1. monoclinic AgBiGe2O6 (C2/c): r2SCAN electric field gradient Vzz at Ag -14.2 ×10²¹ V/m², silver electric field gradient (EFG) asymmetry parameter 0.40, electric field gradient Vzz at Bi 8.61 ×10²¹ V/m², bismuth electric field gradient (EFG) asymmetry parameter 0.51, abs(CQ) for Bi 87.9 MHz, highest NQR transition frequency for Bi 14.3 MHz
2. tetragonal MgZr2Rh5B2 (P4/mbm): r2SCAN electric field gradient Vzz at Mg 0.34 ×10²¹ V/m², magnesium electric field gradient (EFG) asymmetry parameter 0.00, abs(CQ) for Mg 1.63 MHz, highest NQR transition frequency for Mg 0.488 MHz, electric field gradient Vzz at Zr -3.27 ×10²¹ V/m², zirconium electric field gradient (EFG) asymmetry parameter 0.76
3. tetragonal TiTaNi4 (P4/mmm): r2SCAN electric field gradient Vzz at Ti 1.05 ×10²¹ V/m², titanium electric field gradient (EFG) asymmetry parameter 0.00, abs(CQ) for Ti 6.29 MHz, highest NQR transition frequency for Ti 1.35 MHz, electric field gradient Vzz at Ta 5.76 ×10²¹ V/m², tantalum electric field gradient (EFG) asymmetry parameter 0.00
4. monoclinic KTlAgBr5 (C2/c): r2SCAN+rVV10 electric field gradient Vzz at Ag -11.2 ×10²¹ V/m², silver electric field gradient (EFG) asymmetry parameter 0.05
5. ZrFeIr4Zn2 (P4/mmm): r2SCAN electric field gradient Vzz at Zr 0.23 ×10²¹ V/m², zirconium electric field gradient (EFG) asymmetry parameter 0.00, abs(CQ) for Zr 0.995 MHz, highest NQR transition frequency for Zr 0.298 MHz
6. monoclinic C11H14N2O7S (P21): r2SCAN+rVV10 electric field gradient Vzz at S -2.28 ×10²¹ V/m², sulfur electric field gradient (EFG) asymmetry parameter 0.23, abs(CQ) for S 3.82 MHz, highest NQR transition frequency for S 1.93 MHz
7. Sc4IrTe (Pnma): r2SCAN electric field gradient Vzz at Te -7.04 ×10²¹ V/m², tellurium electric field gradient (EFG) asymmetry parameter 0.78
8. rhombohedral Rb3Na3CdI8 (R-3m): r2SCAN+rVV10 electric field gradient Vzz at Rb -3.12 ×10²¹ V/m², rubidium electric field gradient (EFG) asymmetry parameter 0.00, abs(CQ) for Rb 10.1 MHz, highest NQR transition frequency for Rb 5.03 MHz, electric field gradient Vzz at Na 0.17 ×10²¹ V/m², sodium electric field gradient (EFG) asymmetry parameter 0.33
9. orthorhombic C12H17N4O6P (Pmn21): r2SCAN+rVV10 electric field gradient Vzz at P -1.49 ×10²¹ V/m², phosphorus electric field gradient (EFG) asymmetry parameter 0.66
10. monoclinic Ba3Pd4Ag2 (C2/m): r2SCAN electric field gradient Vzz at Ag 11.7 ×10²¹ V/m², silver electric field gradient (EFG) asymmetry parameter 0.03
11. Gd2GeO5 (P21/c): r2SCAN electric field gradient Vzz at Ge 8.78 ×10²¹ V/m², germanium electric field gradient (EFG) asymmetry parameter 0.74, abs(CQ) for Ge 41.6 MHz, highest NQR transition frequency for Ge 6.62 MHz
12. orthorhombic RbSi2O4(OH) (Pna21): r2SCAN electric field gradient Vzz at Rb 4.45 ×10²¹ V/m², rubidium electric field gradient (EFG) asymmetry parameter 0.67, abs(CQ) for Rb 14.4 MHz, highest NQR transition frequency for Rb 7.71 MHz, electric field gradient Vzz at H 1.18 ×10²¹ V/m², hydrogen electric field gradient (EFG) asymmetry parameter 0.14
13. YbTaH7 (P21/m): r2SCAN electric field gradient Vzz at Ta -26.6 ×10²¹ V/m², tantalum electric field gradient (EFG) asymmetry parameter 0.06, abs(CQ) for Ta 2039 MHz, highest NQR transition frequency for Ta 437 MHz
14. IrF3 (Fd-3m): r2SCAN electric field gradient Vzz at F 18.3 ×10²¹ V/m², fluorine electric field gradient (EFG) asymmetry parameter 0.74
15. tetragonal TiRuGa (I4mm): r2SCAN electric field gradient Vzz at Ti -0.36 ×10²¹ V/m², titanium electric field gradient (EFG) asymmetry parameter 0.00, abs(CQ) for Ti 2.16 MHz, highest NQR transition frequency for Ti 0.463 MHz, electric field gradient Vzz at Ru -8.21 ×10²¹ V/m², ruthenium electric field gradient (EFG) asymmetry parameter 0.00
16. C6H8NNaO5 (Ima2): r2SCAN+rVV10 electric field gradient Vzz at Na 0.80 ×10²¹ V/m², sodium electric field gradient (EFG) asymmetry parameter 0.04, abs(CQ) for Na 2.02 MHz, highest NQR transition frequency for Na 1.01 MHz, electric field gradient Vzz at N -2.50 ×10²¹ V/m², nitrogen electric field gradient (EFG) asymmetry parameter 0.57
17. tetragonal CoNi (P4/nmm): r2SCAN electric field gradient Vzz at Co 1.24 ×10²¹ V/m², cobalt electric field gradient (EFG) asymmetry parameter 0.00, abs(CQ) for Co 12.6 MHz, highest NQR transition frequency for Co 2.70 MHz, electric field gradient Vzz at Ni -0.72 ×10²¹ V/m², nickel electric field gradient (EFG) asymmetry parameter 0.00
18. monoclinic Ba3CrHf2O9 (C2/m): r2SCAN+U electric field gradient Vzz at Cr -7.94 ×10²¹ V/m², chromium electric field gradient (EFG) asymmetry parameter 0.05, abs(CQ) for Cr 28.8 MHz, highest NQR transition frequency for Cr 14.4 MHz, electric field gradient Vzz at Hf -4.76 ×10²¹ V/m², hafnium electric field gradient (EFG) asymmetry parameter 0.29
19. Na9U3Si4O20F2 (P2/m): r2SCAN+U electric field gradient Vzz at Si 2.58 ×10²¹ V/m², silicon electric field gradient (EFG) asymmetry parameter 0.52, electric field gradient Vzz at F 1.95 ×10²¹ V/m², fluorine electric field gradient (EFG) asymmetry parameter 0.15
20. monoclinic Pb(NH3)2Br2 (C2/m): r2SCAN+rVV10 electric field gradient Vzz at Pb -12.0 ×10²¹ V/m², lead electric field gradient (EFG) asymmetry parameter 0.45, electric field gradient Vzz at N -6.51 ×10²¹ V/m², nitrogen electric field gradient (EFG) asymmetry parameter 0.03, abs(CQ) for N 3.22 MHz, highest NQR transition frequency for N 2.44 MHz
21. monoclinic Nb6Mo (C2/m): r2SCAN electric field gradient Vzz at Mo 0.78 ×10²¹ V/m², molybdenum electric field gradient (EFG) asymmetry parameter 0.64, abs(CQ) for Mo 0.413 MHz, highest NQR transition frequency for Mo 0.116 MHz
22. K3H2At3 (P-1): r2SCAN+rVV10 electric field gradient Vzz at H 2.97 ×10²¹ V/m², hydrogen electric field gradient (EFG) asymmetry parameter 0.06, abs(CQ) for H 0.205 MHz, highest NQR transition frequency for H 0.157 MHz
23. Ca2SeBr2 (P-3m1): r2SCAN+rVV10 electric field gradient Vzz at Ca 0.38 ×10²¹ V/m², calcium electric field gradient (EFG) asymmetry parameter 0.00, abs(CQ) for Ca 0.371 MHz, highest NQR transition frequency for Ca 0.080 MHz, electric field gradient Vzz at Se -0.94 ×10²¹ V/m², selenium electric field gradient (EFG) asymmetry parameter 0.00
24. Ba3NbP4 (Pnma): r2SCAN+rVV10 electric field gradient Vzz at Nb 5.66 ×10²¹ V/m², niobium electric field gradient (EFG) asymmetry parameter 0.64, abs(CQ) for Nb 43.8 MHz, highest NQR transition frequency for Nb 7.06 MHz
25. monoclinic IrZnSn4 (C2/m): r2SCAN electric field gradient Vzz at Zn -5.91 ×10²¹ V/m², zinc electric field gradient (EFG) asymmetry parameter 0.19, abs(CQ) for Zn 17.4 MHz, highest NQR transition frequency for Zn 5.19 MHz
26. Sc8In (I4/mmm): r2SCAN electric field gradient Vzz at In -6.32 ×10²¹ V/m², indium electric field gradient (EFG) asymmetry parameter 0.00, abs(CQ) for In 118 MHz, highest NQR transition frequency for In 19.7 MHz
27. orthorhombic Rh2VGe (Cmcm): r2SCAN electric field gradient Vzz at Ge 10.8 ×10²¹ V/m², germanium electric field gradient (EFG) asymmetry parameter 0.40, abs(CQ) for Ge 51.3 MHz, highest NQR transition frequency for Ge 8.43 MHz
28. FeCo2Ni (I-4m2): r2SCAN electric field gradient Vzz at Fe 0.40 ×10²¹ V/m², iron electric field gradient (EFG) asymmetry parameter 0.00, electric field gradient Vzz at Ni -0.19 ×10²¹ V/m², nickel electric field gradient (EFG) asymmetry parameter 0.00, abs(CQ) for Ni 0.747 MHz, highest NQR transition frequency for Ni 0.373 MHz
29. tetragonal RbAuC2 (P4/mmm): r2SCAN electric field gradient Vzz at Rb 8.11 ×10²¹ V/m², rubidium electric field gradient (EFG) asymmetry parameter 0.00, abs(CQ) for Rb 26.2 MHz, highest NQR transition frequency for Rb 13.1 MHz, carbon electric field gradient (EFG) asymmetry parameter 0.00
30. monoclinic Nb2Rh4Zn3 (C2/m): r2SCAN electric field gradient Vzz at Nb 5.14 ×10²¹ V/m², niobium electric field gradient (EFG) asymmetry parameter 0.07, abs(CQ) for Nb 39.7 MHz, highest NQR transition frequency for Nb 6.62 MHz
31. CoTaSe2 (P21/c): r2SCAN+rVV10 electric field gradient Vzz at Co 8.11 ×10²¹ V/m², cobalt electric field gradient (EFG) asymmetry parameter 0.58, abs(CQ) for Co 82.4 MHz, highest NQR transition frequency for Co 17.0 MHz, electric field gradient Vzz at Ta 28.3 ×10²¹ V/m², tantalum electric field gradient (EFG) asymmetry parameter 0.61
32. Hf9Mo4S (P63/mmc): r2SCAN electric field gradient Vzz at S -2.81 ×10²¹ V/m², sulfur electric field gradient (EFG) asymmetry parameter 0.00, abs(CQ) for S 4.72 MHz, highest NQR transition frequency for S 2.36 MHz